With r2SCAN meta-GGA, we obtain for tetragonal zirconium tin antimonide (Zr2SnSb3) (space group P-4m2, tetragonal) (remark: metallic, and in good metals electrons carry most of the heat) a bulk-to-shear modulus ratio of 2.10, a longitudinal wave speed cL of 4.43 km s⁻¹, a shear wave velocity of 2.39 km s⁻¹, a mean acoustic wave velocity of 2.67 km s⁻¹, a θ_Debye of 275 K and a minimum lattice contribution to the thermal conductivity of 0.61 W/mK.

With r2SCAN meta-GGA, we obtain for tetragonal intermetallic FeRh3 (space group I4/mmm, tetragonal) (remark: metallic, and in good metals electrons carry most of the heat) a bulk-to-shear modulus ratio of 2.03, a longitudinal wave speed cL of 5.98 km s⁻¹, a shear wave velocity of 3.26 km s⁻¹, a mean acoustic wave velocity of 3.63 km s⁻¹, a θ_Debye of 454 K and a minimum lattice contribution to the thermal conductivity of 1.2 W/mK.